DFT results

- TiMoCo (P3m1): mBEEF (remark: another spin order may be lower) magnetic moment 1.67 μB/formula unit
- triclinic Ge₄MoO₁₁ (P1̄, No. 2): DFT (r2SCAN) total spin moment 0.00 μB per formula unit
- orthorhombic KMn₂Se₂ (Fmmm, No. 69): DFT (r2SCAN) magnetic moment per formula unit 0.00 μB
- dinickel orthosilicate spinel: MS2 (remark: in its own antiferromagnetic order) net moment per formula unit 0.00 μB
- orthorhombic K₄Sr₂₈Sn₁₁Bi₂₈ (P222, No. 16): r2SCAN+rVV10 total magnetic moment 0.00 μB per formula unit
- monoclinic SnIrBr₅ (C2/m, No. 12): DFT (r2SCAN) total spin moment 0.00 μB/formula unit
- orthorhombic CuC₄N₃ (Fdd2, No. 43): DFT (r2SCAN) total spin moment per formula unit 0.00 μB
- tetragonal K₄Ni₃F₁₂ (P4/mmm, No. 123): r2SCAN+U total magnetic moment 0.00 μB/formula unit
- cubic Sc₂V₂O₇ (Fd3̄m, No. 227): r2SCAN+U magnetic moment 2.00 μB per formula unit
- BaCu2GeS4 (P3121): HSEsol net magnetic moment 0.00 μB per formula unit
- perovskite strontium ferrate(IV): PBE+U magnetic moment per formula unit 4.0 μB
- FeB2 (Pnma): r2SCANh magnetic moment 0.00 μB per formula unit
- L12 FeNi3 (Pm-3m): DFT (LDA) magnetic moment 4.58 μB/formula unit
- Sr3PtHfSnO9 (P21/c): DFT (r2SCAN) magnetic moment per formula unit 0.00 μB
- tetragonal MgRh₃ (I4/mmm, No. 139): DFT (r2SCAN) magnetic moment 0.00 μB/formula unit
- hexagonal Lu₂OsIr₃ (P6₃/mmc, No. 194): r2SCAN+rVV10 magnetic moment 0.00 μB per formula unit
- cubic Sr₄Be₄Ge₁₉ (I4̄3m, No. 217): DFT (r2SCAN) net moment per formula unit 0.00 μB
- Cs2MgNiCl6 (P-3m1): r2SCAN+U+rVV10 net moment per formula unit 0.00 μB
- Ti4V2Ge5 (Ibam): DFT (r2SCAN) total spin moment per formula unit 0.00 μB
- monoclinic Gd₈Rh₅C₁₂ (C2/m, No. 12): DFT (r2SCAN) total magnetic moment 0.00 μB per formula unit
- tetragonal Li₂YbGdF₈ (I4̄, No. 82): hybrid DFT (HSE06) (remark: 4f moments left out; another spin order may be lower) net moment 7.00 μB/formula unit
- monoclinic Ta₂Ni₄Ir (C2/m, No. 12): DFT (r2SCAN) magnetic moment 0.00 μB per formula unit
- tetragonal Ca₂RuH₄ (I4/mmm, No. 139): DFT (r2SCAN) magnetic moment 0.00 μB/formula unit
- orthorhombic BaPd₂Bi (Pnma, No. 62): DFT (r2SCAN) net moment 0.00 μB per formula unit